Calculations on Sc$_2$Mg$_2$Au$_3$ (R$\bar{3}$m) with r²SCAN yield a wavelength at the reflectance minimum of 530 nm and a reflectivity at the bottom of the spectral dip of 53 %. Calculations on BaZnGe (P6$_3$/mmc) with r²SCAN yield a wavelength at the reflectance minimum of 470 nm and a reflectivity at the bottom of the spectral dip of 33 %. Calculations on ZrSnSb (Fddd) with r²SCAN yield a wavelength at the reflectance minimum of 390 nm and a reflectivity at the bottom of the spectral dip of 51 %. With r²SCAN, we obtain for Sr$_2$Ni$_3$ZnGe$_4$ (P$\bar{4}$m2) a wavelength at the reflectance minimum of 430 nm and a reflectivity at the bottom of the spectral dip of 34 %. With r²SCAN, we obtain for Y$_8$C$_3$Se$_4$S (R$\bar{3}$m) a wavelength at the reflectance minimum of 420 nm and a reflectivity at the bottom of the spectral dip of 21 %. With r²SCAN, we obtain for Cu$_3$Sn (Pm$\bar{3}$m) a wavelength at the reflectance minimum of 410 nm and a reflectivity at the bottom of the spectral dip of 45 %. Calculations on LaMgCu$_4$ (F$\bar{4}$3m) with r²SCAN yield a wavelength at the reflectance minimum of 490 nm and a reflectivity at the bottom of the spectral dip of 47 %. Calculations on NdPd2O4 (I41/a) with r²SCAN yield a wavelength at the reflectance minimum of 730 nm and a reflectivity at the bottom of the spectral dip of 12 %. With r²SCAN, we obtain for Ti3V3N (Fd-3m) a wavelength at the reflectance minimum of 700 nm and a reflectivity at the bottom of the spectral dip of 56 %. With r²SCAN, we obtain for Y$_2$CuAgGa$_2$ (P3m1) a wavelength at the reflectance minimum of 420 nm and a reflectivity at the bottom of the spectral dip of 33 %. With r²SCAN, we obtain for Nb$_4$InC$_2$Bi (P$\bar{6}$m2) a wavelength at the reflectance minimum of 420 nm and a reflectivity at the bottom of the spectral dip of 49 %. With r²SCAN, we obtain for YCo4In (F-43m) a wavelength at the reflectance minimum of 650 nm and a reflectivity at the bottom of the spectral dip of 52 %. With r²SCAN, we obtain for Ni$_4$CuZn$_3$ (R$\bar{3}$m) a wavelength at the reflectance minimum of 410 nm and a reflectivity at the bottom of the spectral dip of 36 %. With r²SCAN, we obtain for YPdCuGa$_2$ (I$\bar{4}$m2) a wavelength at the reflectance minimum of 450 nm and a reflectivity at the bottom of the spectral dip of 32 %. Calculations on Fe$_7$Co (Immm) with r²SCAN yield a wavelength at the reflectance minimum of 410 nm and a reflectivity at the bottom of the spectral dip of 49 %. With r²SCAN, we obtain for MgAu6Zn8 (R-3) a wavelength at the reflectance minimum of 500 nm and a reflectivity at the bottom of the spectral dip of 58 %.